Calculated properties

1. palladium: DFT-r2SCAN Curie temp. 445 K, magnetic transition temperature (MFA) 522 K, Weiss constant θ 522 K, energy width of the spin-wave spectrum 883 meV; vs measured: Curie-Weiss temperature = -578 K (fitted above 1000 K)
2. copper magnesium tin selenide (I-4, No. 82), Al substituting for Mg (AlMg): DFT-HSE06 E(+1/0) - E_VBM 0.96 eV, donor ionization energy (+1/0) 0.01 eV
3. BiO6PoSr2 (P21/c, No. 14): DFT-r2SCAN T_vis of a 10 nm film 89 %, spectral width of the hyperbolic regime 0.00 eV, average interband contribution to Im(ε) in the 800–2500 nm range 0.19
4. minrecordite (C2CaO6Zn), Li substituting for Zn (LiZn), under the most favorable growth conditions for the defect: r2SCAN with HSE06 band edges (remark: further charges may be stable) formation energy with the Fermi level at midgap -0.46 eV
5. AsHO5Te (P21/c, No. 14): r2SCAN+rVV10 shifted to the HSE06 gap long-wavelength index of refraction 1.94, electronic contribution to the dielectric constant 3.77, refractive index at 589 nm 1.99, long-wavelength birefringence 0.165, birefringence (λ = 589 nm) 0.190, Abbe number (ν_d) 30
6. La3SnO3 (C2/m): DFT-r2SCAN total spin moment (SOC included) 0.33 μB per formula unit
7. Ca2GaGe3Pt4 (P-4m2, No. 115): DFT-r2SCAN imaginary part of the interband dielectric function at 3 eV 6.1, imaginary part of the interband dielectric function at 5 eV 6.7
8. Ba2RhAgIn6 (P-3m1): DFT-r2SCAN real part ε_1 of the complex permittivity for 633 nm light -2.5, imaginary part of the relative permittivity at 633 nm 15
9. Bi2FeAlO6 (R3): r2SCAN+U vibrational Helmholtz free energy at 50 K 60 meV/atom, vibrational Helmholtz free energy at 100 K 58 meV/atom, vibrational Helmholtz free energy at 200 K 47 meV/atom, vibrational Helmholtz free energy at 298 K 28 meV/atom, vibrational Helmholtz free energy at 600 K -66 meV/atom, vibrational Helmholtz free energy at 1000 K -247 meV/atom
10. CaO3Sr2 (P-3m1, No. 164): DFT-r2SCAN high-frequency edge of the phonon DOS 505 1/cm, highest longitudinal-optic mode frequency at the Brillouin zone centre 505 1/cm, average phonon wavenumber 243 1/cm, Debye temperature from the mean lattice vibrational frequency 466 K, largest phonon DOS gap 0 1/cm, zero-point energy (ZPE) 45.2 meV/atom
11. 1T-niobium diselenide (P-3m1, No. 164), Zr substituting for Nb (ZrNb), x_Zr = 25%: DFT (LDA) electronic density of states near the Fermi level (within about 0.4 eV) 0.561 states/eV per atom
12. strontium niobium oxynitride (Ima2, No. 46): DFT-r2SCAN spontaneous polarisation 29.0 μC/cm2, upper bound on the polarization switching barrier 15.0 meV/atom, polar double-well depth (upper bound) 15.0 meV/atom, ideal polarisation reversal field (upper limit) 9.7 MV/cm, energy of the nonpolar reference structure relative to the polar phase 15.0 meV/atom